Q: What does r2SCAN+U give for cubic Be$_3$Mn$_4$O$_{12}$SSi$_3$ (space group P$\bar{4}$3n, cubic)?
A: The size of the O NMR quadrupolar coupling C$_Q$ is 2.94 MHz, the highest O NQR frequency is 0.785 MHz, the S-site V$_{zz}$ is 0.097 ×10²¹ V/m², the electric field gradient asymmetry η at the sulfur nucleus is 0.02, the size of the S NMR quadrupolar coupling C$_Q$ is 0.162 MHz and the highest S NQR frequency is 0.081 MHz.

Task: estimate the r2SCAN meta-GGA result for Mg6GaAl (space group Amm2).
Answer: density of states at the Fermi level 0.41 per eV per atom

Q: What does HSE06 hybrid DFT give for trigonal Br$_6$CsNaPa (space group P$\bar{3}$1c, trigonal)?
A: The computed smallest direct gap is 3.39 eV.

Task: estimate the r2SCAN meta-GGA result for tetragonal Al$_8$Cr$_4$Tm (space group I4/mmm, tetragonal).
Answer: density 4.72 g/cm^3, formation energy with respect to competing phases 2 meV atom⁻¹ and DOS at the Fermi level 0.29 per eV per atom

Q: What does r2SCAN+rVV10 give for monoclinic C$_8$H$_6$Br$_2$HgN$_4$ (space group P2$_1$/c, monoclinic)?
A: The energy separation between the two highest valence bands is 0.02 eV.

Q: What does r2SCAN+U give for CaMnO3 (space group P6322)?
A: The conduction-band density-of-states effective mass is 14 mₑ, the effective density of states in the conduction band at 300 K is 1.3e+21 per cm³, the CB1–CB2 separation within the CBM spin channel is 0.01 eV, the hole mass is 5.1 mₑ, the hole density-of-states effective mass is 6.4 mₑ and the effective density of states for holes at T = 300 K is 4e+20 per cm³.

Q: What does r2SCAN+U give for orthorhombic AsGa$_2$MnO$_8$ (space group Cmmm, orthorhombic)?
A: The formation energy per atom is -1.69 eV per atom.

Q: What does r2SCAN+rVV10 give for TcOCl4 (space group P21/c)?
A: The formation energy per atom is -1.00 eV per atom.

Task: estimate the r2SCAN+U+rVV10 result for monoclinic Cl$_2$Ga$_2$I$_6$Mn (space group C2/m, monoclinic).
Answer: mean Mn spin magnetic moment including the spin polarization it induces 5 Bohr magnetons

Task: estimate the r2SCAN meta-GGA result for tetragonal CaCl$_4$F$_4$Sr$_3$ (space group P4mm, tetragonal).
Answer: Ca-site V$_{zz}$ 0.94 ×10²¹ V/m², electric field gradient asymmetry η at the calcium nucleus 0.00, size of the Ca NMR quadrupolar coupling C$_Q$ 0.929 MHz and highest Ca NQR frequency 0.199 MHz

Task: estimate the r2SCAN meta-GGA result for triclinic Mo$_2$N$_3$Sc (space group P$\bar{1}$, triclinic).
Answer: cell volume per atom 10.9 Å3/atom

Q: What does r2SCAN meta-GGA give for the (11$\bar{2}$0) surface plane of hexagonal B$_3$BaF$_{12}$ (space group P6$_3$/m, hexagonal) (F termination above 2 F, half a plane of B, F, 2 F, BF$_2$ and BF) (remark: The work function lies outside the usual range, so it may be wrong)?
A: The mean tensile surface stress (τ$_{11}$ + τ$_{22}$)/2 is 0.2 N/m.

Q: What does r2SCAN+rVV10 give for monoclinic ClHOPb (space group C2/m, monoclinic)?
A: The elastic stiffness constant C$_{44}$ is 16.2 GPa, the elastic stiffness constant C$_{55}$ is 16.6 GPa, the elastic stiffness constant C$_{66}$ is 10.2 GPa, the elastic stiffness constant C$_{15}$ is -6.8 GPa, the elastic stiffness constant C$_{25}$ is -4.5 GPa and the elastic stiffness constant C$_{35}$ is -1.1 GPa.

Task: estimate the r2SCAN meta-GGA result for rhombohedral F$_6$MnTl (space group R$\bar{3}$, rhombohedral).
Answer: formation energy per atom -2.37 eV per atom

Task: estimate the r2SCAN meta-GGA result for Hf3Pt12Ga (space group P4/mmm).
Answer: resistivity–mean free path product along the worst axis 40.4 ×10⁻¹⁶ Ω m²

Q: What does r2SCAN+rVV10 give for Pd2Te3 (space group Pmmn)?
A: The hole density-of-states effective mass is 1.3 mₑ, the effective density of states for holes at T = 300 K is 3.7e+19 per cm³ and the energy separation between the two highest valence bands is 0.02 eV.

Q: What does r2SCAN meta-GGA give for orthorhombic Ag$_3$PdZn$_4$ (space group Pmna, orthorhombic)?
A: The formation energy per atom is -0.12 eV per atom.

Q: What does r2SCAN meta-GGA give for rhombohedral F$_6$ZnZr (space group R$\bar{3}$, rhombohedral) (at T = 300 K)?
A: The a-axis lattice thermal conductivity is 2.5 W/(m·K), the lattice thermal conductivity along the b axis is 2.5 W/(m·K) and the κ$_{lat}$ (c axis) is 3.4 W/(m·K).

Q: What does r2SCAN meta-GGA give for CuAu-ordered GaP$_{0.5}$As$_{0.5}$?
A: The lowest Γ-point phonon frequency excluding acoustic modes (imaginary reported as negative) is 101.0 cm-1, the direction-averaged lattice contribution to the thermal conductivity at 300 K is 44.21 W/(m·K), the phonon thermal conductivity κ$_{ph}$ in the plane normal to c at 300 K is 46.30 W/(m·K), the c-axis lattice thermal conductivity at 300 K is 40.03 W/(m·K) and the orientation-averaged phonon thermal conductivity at 300 K for isotopically pure material is 45.49 W/(m·K).
When GaP0.5As0.5 (alloy, F-43m) is measured, the thermal conductivity is 0.14 W/(cm K), or 14 W/(m K) (polycrystal, 273 K, Te-, Se- or Si-doped, n = 2-4e18 cm-3).

Task: estimate the r2SCAN+rVV10 result for a-Si$_{0.63}$Al$_{0.15}$Sr$_{0.12}$Li$_{0.1}$O$_{1.66}$ (remark: a learned potential made the glass; this method failed its lab check; its conductivities tend to be low).
Answer: thermal conductivity (Allen-Feldman, 300 K) 0.811 W/(m·K) and thermal diffusivity at 300 K 0.444 mm²/s

Task: estimate the r2SCAN meta-GGA result for Mg2Pt2Zn3 (space group C2/m).
Answer: elastic stiffness constant C$_{46}$ 4.4 GPa

Q: What does r2SCAN+rVV10 give for monoclinic P$_2$SeZr (space group Pm, monoclinic)?
A: The formation energy per atom is -0.92 eV per atom.

Task: estimate the r2SCAN+rVV10 result for PtAu2F8 (space group P-1).
Answer: bulk elastic modulus 46 GPa

Task: estimate the HSE06 hybrid DFT result for cubic F$_6$LiLuRb$_2$ (space group Fm$\bar{3}$m, cubic).
Answer: computed smallest direct gap 9.21 eV, computed E$_g$^SOC 9.06 eV and computed smallest direct gap including spin–orbit coupling (SOC) 9.06 eV

Q: What does r2SCAN meta-GGA give for CaZn2WN4 (space group Pmn21)?
A: The hull distance is 4 meV atom⁻¹, the cohesive energy E$_c$ is 4.73 eV per atom, the density is 6.33 g/cm^3 and the spin-orbit-corrected formation energy per atom is -0.705 eV per atom.

Task: estimate the HSE06 with spin–orbit coupling result for BaAu2SiSe3S (space group P1).
Answer: number density of carriers of each sign without doping at 900 K 4e+15 per cm³

Q: What does r2SCAN meta-GGA give for orthorhombic C$_2$Sc$_4$Se (space group Cmcm, orthorhombic)?
A: The resistivity–mean free path product along the worst axis is 57.1 ×10⁻¹⁶ Ω m².

Task: estimate the r2SCAN with spin–orbit coupling result for orthorhombic LaLiO$_3$Sr (space group Pnma, orthorhombic).
Answer: energy separation of the spin-split valence bands 0.00 meV, valence-band spin-splitting coefficient α 0.00 eV Å, CB spin splitting 0.00 meV and SOC-induced spin-splitting parameter α (conduction band) 0.00 eV Å

Q: What does r2SCAN+rVV10 give for hexagonal AgAsBa (space group P6$_3$/mmc, hexagonal)?
A: The highest lattice vibrational frequency is 194 cm-1, the frequency of the uppermost LO branch as q → 0 is 184 cm-1, the mean phonon frequency is 104 cm-1, the Debye temperature from the mean phonon frequency is 200 K, the widest phononic band gap is 11 cm-1 and the ZPE is 19.3 meV atom⁻¹.

Task: estimate the r2SCAN meta-GGA result for rhombohedral Mo$_2$N$_2$O$_6$Ra$_3$ (space group R$\bar{3}$m, rhombohedral).
Answer: computed smallest direct gap including spin–orbit coupling (SOC) 3.64 eV

Q: What does r2SCAN with spin–orbit coupling give for Cu2SnTe3 (space group Imm2) (remark: The undoped crystal's own electrons and holes change the coefficient by 10 μV/K or more up to 10²⁰ per cm³ at 300 K, up to 10²⁰ at 600 K and up to 10²¹ at 900 K, and the second set's often at heavier doping and lower temperature too. Those values, of which some even have their sign reversed, hang on the overlap, and on giving electrons and holes the same relaxation time. r2SCAN can close a real gap. HSE06 gives these bands no gap)?
A: The Seebeck coefficient S (undoped, DOS scattering, 300 K) is -11 μV K⁻¹, the Seebeck coefficient S (undoped, DOS scattering, 600 K) is -15 μV K⁻¹ and the Seebeck coefficient S (undoped, DOS scattering, 900 K) is -10 μV K⁻¹.

Q: What does HSE06 with spin–orbit coupling give for electrons in Sr6Si2NF (space group Fm-3m)?
A: The maximum PF/τ at 300 K is 4.1 ×10¹⁰ W/(m K² s), the maximum PF/τ at 600 K is 11 ×10¹⁰ W/(m K² s) and the maximum PF/τ at 900 K is 21 ×10¹⁰ W/(m K² s).